{"compound": "rubidium potassium titanium chloride RbKTiCl6", "space_group": "F-43m, no. 216", "method": "PET-MAD-S 1.6 (machine-learned potential)", "volume of the conventional unit cell (Z = 4) [Å³]": 975.9}
{"compound": "MgGa3 intermetallic", "space_group": "P4/mmm, no. 123", "method": "DFT-PBEsol", "cell volume V (4 atoms) [Å³]": 70.73}
{"compound": "Cd8O2SeS5", "space_group": "Pm, no. 6", "method": "DFT-r2SCAN", "volume of the conventional unit cell [Å³]": 371.9, "number of formula units Z": 1}
{"compound": "tantalum niobium titanium nitride TaNbTiN3", "space_group": "Amm2, no. 38", "method": "DFT-r2SCAN", "conventional cell volume [Å³]": 125.6, "number of formula units Z": 2, "volume per atom [Å³]": 10.47}
{"compound": "MnFe2", "space_group": "P-3m1", "method": "DFT-PBEsol", "volume of the conventional unit cell (3 atoms) [Å³]": 32.05}
{"compound": "Zr2NiAl intermetallic", "space_group": "P-1, no. 2", "method": "DFT-r2SCAN", "cell volume V (8 atoms) [Å³]": 143.1}
{"compound": "lead technetium oxide PbTc2O6", "space_group": "P4/mmm, no. 123", "method": "DFT-r2SCAN", "unit cell volume (9 atoms) [Å³]": 115.1}
{"compound": "ZrS2", "space_group": "P-3m1", "method": "DFT (LDA)", "unit-cell volume [Å³]": 63.24, "number of formula units Z": 1, "volume per atom [Å³]": 21.08}
{"compound": "TaVSi2SbP", "space_group": "P4mm, no. 99", "method": "HISS", "unit cell volume [Å³]": 92.09, "number of formula units Z": 1}
{"compound": "MgZrIrTl", "space_group": "F-43m", "method": "TM", "unit cell volume [Å³]": 289.0, "number of atoms in the cell": 16}
{"compound": "Co2Pt intermetallic", "space_group": "C2/m, no. 12", "method": "EAM (force field)", "unit cell volume (Z = 4) [Å³]": 146.3, "volume per atom [Å³]": 12.19}
{"compound": "TlCa2Cl5", "space_group": "P21/c", "method": "r2SCAN+rVV10", "volume of the unit cell (32 atoms) [Å³]": 789.8}
{"compound": "InGaBi2 intermetallic", "space_group": "P-4m2, no. 115", "method": "PET-OMat-S (machine-learned potential)", "unit cell volume (4 atoms) [Å³]": 148.3}
{"compound": "GaAlP2", "space_group": "P-4m2", "method": "DFT (LDA)", "volume of the unit cell (4 atoms) [Å³]": 80.34}
{"compound": "Au2Cu3 intermetallic", "space_group": "R-3m, no. 166", "method": "EAM (force field)", "unit cell volume (hexagonal axes) [Å³]": 213.6, "number of formula units Z": 3}
{"compound": "zirconium vanadium carbide Zr3VC4", "space_group": "Pm-3m, no. 221", "method": "rev-vdW-DF2", "unit cell volume (Z = 1) [Å³]": 96.26}